Computed values

As5CdCuGe3 (space group P1) (temperature: 300) was studied in Boltzmann equation in r2SCAN+rVV10, where its mean phonon Γ/ω at 300 K (r2SCAN BTE) equals 1.07 % and its coherence fraction κ_C/(κ_P + κ_C) at 300 K from r2SCAN BTE calculations equals 1.36 %.